Computed values

Q: What does r2SCAN with HSE06 band edges give for a W vacancy in N3ScW (P21/m, monoclinic) (reservoirs: phases into which the host would decompose) (remark: further charges may be stable)?
A: The formation energy with Fermi level at valence band top (charge +2) is 1.03 eV, the formation energy with Fermi level at valence band top (charge +1) is 2.61 eV, the formation energy with Fermi level at valence band top (charge 0) is 3.58 eV, the formation energy with Fermi level at valence band top (charge -1) is 5.65 eV and the formation energy with Fermi level at valence band top (charge -2) is 8.65 eV.

Task: estimate the r2SCAN with HSE06 band edges result for N replacing O in brownmillerite-type In2O5Sr2 (4b site (0.25, 0.62, 0.39), under growth conditions most favorable to the defect).
Answer: formation energy with Fermi level at valence band top (charge +2) 3.46 eV, formation energy with Fermi level at valence band top (charge 0) 2.68 eV and formation energy with Fermi level at valence band top (charge -1) 3.59 eV

Q: What does r2SCAN+rVV10 with HSE06 band edges give for N replacing Se in Ag2CdGeSe3Te (Cm, monoclinic) (Wyckoff 2a (0.85, 0, 0.71), at the chemical potential limit that most favors the defect)?
A: The formation energy with Fermi level at valence band top (charge 0) is 3.17 eV and the formation energy with Fermi level at valence band top (charge -1) is 3.21 eV.

Task: estimate the r2SCAN with HSE06 band edges result for N on O's site in CaNb2O4 (Pbcm) (site 8e at 0.01 0.14 0.5, in the growth that favours it most).
Answer: formation energy with Fermi level at valence band top (charge 0) 1.11 eV and formation energy with Fermi level at valence band top (charge -1) 1.18 eV

Q: What does r2SCAN with HSE06 band edges give for a Ta-on-Mg antisite defect in trirutile MgO6Ta2 (at the defect's most favorable μ limit) (remark: further charges may be stable)?
A: The formation energy with Fermi level at valence band top (charge +3) is -10.80 eV, the formation energy with Fermi level at valence band top (charge +2) is -7.22 eV and the formation energy with Fermi level at valence band top (charge +1) is -3.01 eV.

Task: estimate the r2SCAN with HSE06 band edges result for Mg on Cu's site in CuBO2 (I-42d) (in the growth that favours it most).
Answer: formation energy with Fermi level at valence band top (charge +1) -0.17 eV and formation energy with Fermi level at valence band top (charge 0) 2.66 eV

Task: estimate the r2SCAN with HSE06 band edges result for C on Sb's site in TbPtSb (F-43m) (in the growth that favours it most).
Answer: formation energy with Fermi level at valence band top (charge +1) 5.64 eV, formation energy with Fermi level at valence band top (charge 0) 5.05 eV and formation energy with Fermi level at valence band top (charge -1) 5.06 eV

Task: estimate the r2SCAN with HSE06 band edges result for Si replacing C in antifluorite Be2C (at the defect's most favorable μ limit).
Answer: formation energy with Fermi level at valence band top (charge +2) 5.13 eV, formation energy with Fermi level at valence band top (charge +1) 4.83 eV and formation energy with Fermi level at valence band top (charge 0) 4.78 eV

Task: estimate the r2SCAN+rVV10 with HSE06 band edges result for interstitial S in La3SbS6 (Cmc21) (in the growth that favours it most) (remark: further charges may be stable).
Answer: formation energy with Fermi level at valence band top (charge 0) 0.55 eV

Task: estimate the r2SCAN+rVV10 with HSE06 band edges result for Cd on Zn's site in CdZnSe2 (Pmn21) (in the growth that favours it most).
Answer: formation energy with Fermi level at valence band top (charge 0) 0.01 eV

Task: estimate the r2SCAN+rVV10 with HSE06 band edges result for V on Cd's site in Cd2TeSe (I-42d) (in the growth that favours it most).
Answer: formation energy with Fermi level at valence band top (charge +3) 1.14 eV, formation energy with Fermi level at valence band top (charge +2) 0.58 eV, formation energy with Fermi level at valence band top (charge +1) 0.26 eV, formation energy with Fermi level at valence band top (charge 0) 1.32 eV and formation energy with Fermi level at valence band top (charge -1) 3.74 eV

Q: What does r2SCAN with HSE06 band edges give for Pb on Bi's site in Bi12SnO20 (I23) (in the growth that favours it most)?
A: The formation energy with Fermi level at valence band top (charge 0) is 1.22 eV and the formation energy with Fermi level at valence band top (charge -1) is 2.10 eV.

Q: What does r2SCAN with HSE06 band edges give for interstitial Tm in LaTmO3 (Pnma) (in the growth that favours it most)?
A: The formation energy with Fermi level at valence band top (charge +3) is -7.64 eV, the formation energy with Fermi level at valence band top (charge +2) is -3.00 eV, the formation energy with Fermi level at valence band top (charge +1) is 1.89 eV, the formation energy with Fermi level at valence band top (charge 0) is 6.93 eV, the formation energy with Fermi level at valence band top (charge -1) is 12.12 eV and the formation energy with Fermi level at valence band top (charge -2) is 17.44 eV.

Task: estimate the r2SCAN with HSE06 band edges result for Nd on Pb's site in Pb2NbO2(SeO3)2Cl (P21) (site 2a at 0.31 0.45 0.52, in the growth that favours it most) (remark: further charges may be stable).
Answer: formation energy with Fermi level at valence band top (charge +1) -1.65 eV

Task: estimate the r2SCAN+rVV10 with HSE06 band edges result for Br on Se's site in Rb4Th2(P2Se6)3 (P-1) (site 2i at 0.27 0.03 0.98, in the growth that favours it most).
Answer: formation energy with Fermi level at valence band top (charge +1) -0.09 eV, formation energy with Fermi level at valence band top (charge 0) 1.14 eV and formation energy with Fermi level at valence band top (charge -1) 2.15 eV

Task: estimate the r2SCAN with HSE06 band edges result for N replacing O in monoclinic LaO4Ta (4e position (0.33, 0.67, 0.95), grown under conditions most conducive to this defect).
Answer: formation energy with Fermi level at valence band top (charge +3) -4.36 eV, formation energy with Fermi level at valence band top (charge +2) -2.31 eV, formation energy with Fermi level at valence band top (charge 0) 2.10 eV and formation energy with Fermi level at valence band top (charge -1) 3.94 eV